Computed values

Q: What does r2SCAN give for chalcopyrite ZnSiP2?
A: The mean phonon frequency (Zn) is 156 cm-1, the mean phonon frequency (Si) is 359 cm-1 and the mean phonon frequency (P) is 320 cm-1.

Q: What does r2SCAN give for TiPd8Al2 [C2/m]?
A: The interband ε2 (3 eV) is 13 and the interband ε2 (5 eV) is 5.6.

Task: estimate the r2SCAN result for a neutral interstitial O atom in MnCs2Cl4 [C2/m] (28-atom supercell).
Answer: net spin moment of the cell 0.000 μB and largest spin moment on one atom 4.467 μB

Task: estimate the r2SCAN result for a neutral H interstitial in YPt3Ni2 [P6/mmm] (36-atom cell).
Answer: density of states within about 0.4 eV of the Fermi level 0.803 states/eV per atom

Q: What does PBEsol give for FeCo2 [C2/c]?
A: The calculated band gap is 0.0 eV.

Task: estimate the r2SCAN result for AgPt2Ca8 [Cm].
Answer: states at Fermi level with spin-orbit coupling 0.72 per eV per atom

Q: What does r2SCAN give for the (001) surface of GaPd4La2Si3 [P-4m2] (Pd termination above GaSi)?
A: The work function is 4.3 eV.

Task: estimate the r2SCAN+rVV10 result for Cu(NH3)5F2·NH3 [P21].
Answer: bulk over shear modulus 3.05, longitudinal sound speed 4.57 km/s, transverse sound speed 2.18 km/s, mean sound speed 2.45 km/s, Debye temperature 376 K and minimum lattice thermal conductivity 1.3 W/(m K)

Task: estimate the r2SCAN result for MnCr7 [R-3m].
Answer: plasma frequency 2.53 eV, rms Fermi velocity 3.30 ×10⁵ m/s, resistivity times mean free path 26.8 ×10⁻¹⁶ Ω m², lowest plasma frequency 2.51 eV, highest plasma frequency 2.54 eV and resistivity times mean free path along best axis 26.7 ×10⁻¹⁶ Ω m²

Q: What does v2-sregTM give for Pt6NiFe [I4/mmm]?
A: The magnetic moment is 0.8 μB/atom.

Q: What does vdW-DF3-opt2 give for AuNb3 [Pm-3n] (+0.5% (110) biaxial strain)?
A: The density of states within about 0.2 eV of the Fermi level is 1.428 states/eV per atom, the energy relative to the unstrained cell is 0.687 meV/atom and the mean in-plane stress, positive in tension is 1.298 GPa.

Task: estimate the r2SCAN+U result for FeHoTeO6 [P-31c] (remark: 4f levels left out).
Answer: energy above hull 3 meV/atom, density 6.65 g/cm³, net moment without 4f moments 0.00 μB per formula unit and formation energy with spin-orbit coupling -2.202 eV/atom

Q: What does r2SCAN + SOC give for p-type conduction in Ba3Li4Sb4 [Immm] (remark: The undoped crystal's own electrons and holes change the coefficient by 10 μV/K or more up to 10²⁰ per cm³ at 300 K, up to 10²⁰ at 600 K and up to 10²⁰ at 900 K, and the second set's often at heavier doping and lower temperature too. Those values, of which some even have their sign reversed, hang on the overlap, and on giving electrons and holes the same relaxation time. r2SCAN can close a real gap. HSE06 gives these bands a gap of 0.02 eV)?
A: The highest power factor over relaxation time (300 K) is 5.6 ×10¹⁰ W/(m K² s), the highest power factor over relaxation time (600 K) is 11 ×10¹⁰ W/(m K² s) and the highest power factor over relaxation time (900 K) is 12 ×10¹⁰ W/(m K² s).

Task: estimate the r2SCAN result for UCsO3Cl [P21/m].
Answer: rms displacement along one axis at 298 K (Cs) 0.151 Å, rms displacement along one axis at 298 K (U) 0.101 Å, rms displacement along one axis at 298 K (O) 0.142 Å and rms displacement along one axis at 298 K (Cl) 0.146 Å

Q: What does HSE06 give for a Li–Na defect pair (Li_Zn–Na_Zn) in zincite (ZnO)?
A: The transition level above valence band (-1/-2) is 1.05 eV and the transition level below conduction band (-1/-2) is 1.48 eV.

Task: estimate the r2SCAN result for Hf2TaC3 [C2/m].
Answer: magnetic moment 0.0 μB/atom

Q: What does r2SCAN give for Ag2RhMg3 [P4/mmm]?
A: The interband ε2 (3 eV) is 7.9 and the interband ε2 (5 eV) is 3.1.

Task: estimate the r2SCAN result for CaMgSi2O6 [C2/c].
Answer: elastic constant (C46) 0.4 GPa

Q: What does r2SCAN with HSE06 band edges give for Cu on Ge's site in stannite Cu2HgGeS4 [I-42m] (remark: further charges may be stable)?
A: The unpaired electrons (charge 0) is 1, the unpaired electrons (charge -1) is 0.00 and the unpaired electrons (charge -2) is 1.

Task: estimate the HSE06 result for conduction electrons in Ti5CaO11 [Pnma].
Answer: Seebeck coefficient at 600 K (doping 1e+18 per cm³) -747 μV/K, Seebeck coefficient at 600 K (doping 1e+19 per cm³) -549 μV/K, Seebeck coefficient at 600 K (doping 1e+20 per cm³) -351 μV/K and Seebeck coefficient at 600 K (doping 1e+21 per cm³) -160 μV/K

Task: estimate the r2SCAN result for SrNi3Zn6 [R3m].
Answer: permittivity at 633 nm (ε1) -5.8 and permittivity at 633 nm (ε2) 18

Task: estimate the RPA@r2SCAN result for MoNbB4 [P6/mmm] (1:1 superlattice).
Answer: formation energy -0.5 eV/atom

Q: What does r2SCAN + SOC give for Ga2Ca2O2Se3 [P-3m1]?
A: The r2SCAN gap with the coupling is 0.16 eV.

Task: estimate the HSE06 result for PdGd2RaO5 [P4/mbm].
Answer: calculated band gap 3.9 eV